BrCdHSe (C2/m)
functional: r²SCAN+rVV10
remark: elastically unstable
elastic constant (C11): 19.6 GPa
elastic constant (C12): 2.5 GPa
elastic constant (C13): 6.6 GPa
elastic constant (C22): 36.1 GPa
elastic constant (C23): 7.3 GPa
elastic constant (C33): 17.7 GPa

VFe (Pm-3m)
functional: r²SCAN
elastic constant (C11): 228 GPa
elastic constant (C12): 47.2 GPa
elastic constant (C44): 97.4 GPa

Cu2LiP2Sm (P-3m1)
functional: r²SCAN
elastic constant (C11): 231 GPa
elastic constant (C12): 56.3 GPa
elastic constant (C13): 44.1 GPa
elastic constant (C33): 147 GPa
elastic constant (C44): 52.7 GPa
elastic constant (C14): -30.5 GPa

SrAg2CoF8 (P1)
functional: r²SCAN+U
elastic constant (C45): 9.7 GPa
elastic constant (C46): 2.1 GPa
elastic constant (C56): 3.6 GPa

FeMnV4 (C2/m)
functional: r²SCAN
elastic constant (C46): -4.4 GPa

AlInLa2O6 (P2_1/c)
functional: r²SCAN
elastic constant (C46): 9.4 GPa

Hf3Pd3Sb4 (I-43d)
functional: r²SCAN
elastic constant (C11): 201 GPa
elastic constant (C12): 92.1 GPa
elastic constant (C44): 47.2 GPa

monoclinic Ba2O4Ti
functional: r²SCAN
elastic constant (C46): -3.3 GPa

BaFe4O7Y (P2_1)
functional: r²SCAN+U
elastic constant (C46): -2.8 GPa

Al5Y6Zn (Cmmm)
functional: r²SCAN
elastic constant (C11): 144 GPa
elastic constant (C12): 1.7 GPa
elastic constant (C13): 54.3 GPa
elastic constant (C22): 143 GPa
elastic constant (C23): 53.6 GPa
elastic constant (C33): 91.6 GPa

BaMgSe3Sr (Pnma)
functional: r²SCAN+rVV10
elastic constant (C44): 21.5 GPa
elastic constant (C55): 27.0 GPa
elastic constant (C66): 24.4 GPa

BaCoO4Sr (P2_1/m)
functional: r²SCAN+U
elastic constant (C46): -7.6 GPa